triclinic Gd2Ge2O7 (gadolinium digermanate) (#1) / r²SCAN / C24 -2.0 GPa / C25 -0.2 GPa / C26 -4.3 GPa / C34 -0.4 GPa / C35 -1.8 GPa / C36 9.9 GPa
orthorhombic Al1 Ga1 Os1 (#43), (010) surface plane / r²SCAN / work function Φ 4.72 eV
tetragonal Ag2 Ca1 P2 (#139) / r²SCAN / plasma energy ħω_p 3.28 eV / rms electron group velocity at EF 4.32 ×10⁵ m/s / electrical resistivity times electron MFP 22.3 ×10⁻¹⁶ Ω m² / smallest principal plasma frequency 2.82 eV / highest plasma frequency ωp in any direction 4.06 eV / ρ0λ along the best axis 13.0 ×10⁻¹⁶ Ω m²
tetragonal Ge2 Pd2 Tb1 (#139) / r²SCAN / volume per atom 18.2 A^3/atom